[r2SCAN meta-GGA] V6ZnGa2 (space group P-1): ΔE_hull = 118 meV atom⁻¹, cohesive energy (E_coh) = 4.04 eV per atom, electronic DOS g(E_F) = 0.53 per eV per atom, unrenormalised electronic heat capacity coefficient = 11.34 mJ/(mol K²), D_calc = 6.77 g/cc
[r2SCAN meta-GGA] KLiTiF6 (space group P312): vib. entropy (50 K) = 25.2 J/(mol K), vib. entropy (100 K) = 73.8 J/(mol K), vib. entropy (200 K) = 162.0 J/(mol K), vib. entropy (298 K) = 231.3 J/(mol K), vib. entropy (600 K) = 372.6 J/(mol K), vib. entropy (1000 K) = 483.3 J/(mol K)
[PBEsol+DMFT] Zr2CrWTa4C8 (space group #2): Sommerfeld coefficient γ = 39.95 mJ/(mol K²)
[r2SCAN meta-GGA] lanthanum palladium platinum germanide (La2Pd3PtGe4) (space group #115): ΔE_hull = 27 meV atom⁻¹, cohesive energy (E_coh) = 5.05 eV per atom, electronic DOS g(E_F) = 0.56 per eV per atom, unrenormalised electronic heat capacity coefficient = 13.1 mJ/(mol K²), D_calc = 9.23 g/cc, heat of formation with spin-orbit effects included = -0.906 eV per atom
[r2SCAN meta-GGA] cobalt vanadium sulfide (CoV4S8) (space group #194): ΔE_hull = 42 meV atom⁻¹, cohesive energy (E_coh) = 4.64 eV per atom, electronic DOS g(E_F) = 0.05 per eV per atom, unrenormalised electronic heat capacity coefficient = 1.6 mJ/(mol K²), D_calc = 4.10 g/cc
[r2SCAN meta-GGA] intermetallic Mg2Ga3 (space group #127): ΔE_hull = 59 meV atom⁻¹, cohesive energy (E_coh) = 2.49 eV per atom, electronic DOS g(E_F) = 0.33 per eV per atom, unrenormalised electronic heat capacity coefficient = 3.90 mJ/(mol K²), D_calc = 4.52 g/cc
[r2SCAN meta-GGA] Au4Al intermetallic: volume change on formation from the elements = -1.32 %, formation energy (E_form) = -102.5 kJ/mol, decomposition energy (compound minus competing phases) = -6.0 kJ/mol
[r²SCAN, harmonic] Sr3BN3 (space group #123): ratio of the frequencies just above and just below the lowest phonon gap in r2SCAN (1 for a gapless spectrum) = 1.09, E_ZPE (r2SCAN) = 64.5 meV atom⁻¹, S_vib(298 K, r2SCAN) = 177.1 J/(mol K)